Calculated properties

We ran PBEsol+DMFT on RhCoZnAl [F-43m] and found that its γ is 5.064 mJ/(mol K²).
We ran PBEsol+DMFT on VHfNbS6 [R3] and found that its γ is 43.461 mJ/(mol K²).
We ran PBEsol+DMFT on W2MoS2Se2Te2 [P3m1] and found that its γ is 1.152 mJ/(mol K²).
When a (100) slab of Ni4Pt2Co (thickness: approx. 8 Å, indexing: ordered cell, substitution: Pd for outermost Pt) is calculated with PBEsol+DMFT, the γ is 219.31 mJ/(mol K²).
When BaCaNi [P21/m] is calculated with PBEsol+DMFT, the γ is 4.206 mJ/(mol K²).
When BaFeNiP2 [F222] is calculated with PBEsol+DMFT, the γ is 19.825 mJ/(mol K²).
When tetragonal CrTi4S4 [#87] is calculated with PBEsol+DMFT, the γ is 12.465 mJ/(mol K²).
We ran PBEsol+DMFT on orthorhombic PdRuWSi3 [#25] and found that its γ is 2.694 mJ/(mol K²).
We ran PBEsol+DMFT on tetragonal NbFeGe2(100) [#129] (3.6 Å thick film) and found that its γ is 15.916 mJ/(mol K²).
We ran PBEsol+DMFT on trigonal V2HfS4Se2 [#164] and found that its γ is 51.111 mJ/(mol K²).
When tetragonal Co8V3Ti [#115] (lattice fixed to that of TiV3Cr8) is calculated with PBEsol+DMFT, the γ is 111.54 mJ/(mol K²).
When tetragonal Nb2Si3C5 [#119] (-3.6% isotropic strain within the (001) plane) is calculated with PBEsol+DMFT, the γ is 6.59 mJ/(mol K²).